Calculated properties

Crystal  Space group  System  Functional  Remark  Result
SrPt5Au7  Imm2  -  r²SCAN  -  absorption of a small sphere in water (400 to 700 nm) 20 μm²/μm³; absorption of a small sphere in water (700 to 1350 nm) 4.9 μm²/μm³
La3Ni2Sn3  Cmcm  -  r²SCAN  -  reflectance (450 nm) 49 %; reflectance (550 nm) 47 %; reflectance (633 nm) 48 %; reflectance (650 nm) 48 %
SnB4O7  Pmn2_1, orthorhombic  Ge atom occupying a B lattice site (Ge_B), Wyckoff position 4b at (0.12, 0.67, 0.45), most favourable chemical potential limit for the defect  r2SCAN with HSE06 band edges  further charges may be stable  formation energy with Fermi level at valence band top (charge +1) 0.20 eV; formation energy with Fermi level at valence band top (charge 0) 3.76 eV; formation energy with Fermi level at valence band top (charge -1) 6.34 eV; formation energy with Fermi level at valence band top (charge -2) 10.71 eV; formation energy with Fermi level at valence band top (charge -3) 14.89 eV
MgMnF4  P2_1/c, monoclinic  -  r2SCAN+U  -  isochoric specific heat at 298 K 0.812 J/(g K)
Pt2Si  P31m, trigonal  Co atom occupying a Pt lattice site (Co_Pt) (4-fold site), sublattice concentration 1/18  r2SCAN-L  doubtful: it includes the strain energy of another functional's geometry  substitution energy 0.41 eV
RbLiSnF6  P312, trigonal  -  GGA-PBEsol  -  formation energy -2.76 eV per atom
PtAuIn2  P-3m1, trigonal  -  r²SCAN  -  resistivity times mean free path along worst axis 18.3 ×10⁻¹⁶ Ω m²
Ba2Pd3  Immm, orthorhombic  -  GGA-PBEsol  -  lowest optical phonon at the zone centre (negative if imaginary) 63.13 cm⁻¹